Li2SnGeS4 (I-42m)
functional: DFT (LDA)
unit-cell volume: 306.3 Å³
number of formula units Z: 2
volume per atom: 19.14 Å³

Mo8O15N (P1)
functional: DFT (r2SCAN)
unit cell volume (Z = 1): 263.8 Å³

K5NaO2Po (P4/mmm)
functional: optB88-vdW
cell volume (9 atoms): 286.6 Å³
volume per atom: 31.85 Å³

SrU2S5 (P21/c)
functional: DFT (r2SCAN)
cell volume (32 atoms): 735.4 Å³

Ta2AgPd3Cu2 (I4/mmm)
functional: DFT (PBEsol)
unit cell volume: 468.5 Å³
number of formula units Z: 4

Cu2Ga2SeSTe2 (C2)
functional: vdW-DF3-opt1
unit cell volume: 375.0 Å³
number of atoms in the cell: 16

NaAg4Br6 (Amm2)
functional: r2SCAN+rVV10
cell volume V: 550.0 Å³
number of formula units Z: 2

Ta4Pd (I4/m)
functional: SevenNet-0 (machine-learned potential)
remark: doubtful: it relaxed to a cell whose proportions differ from the given one's by over 8%
unit-cell volume: 178.9 Å³
number of atoms in the cell: 10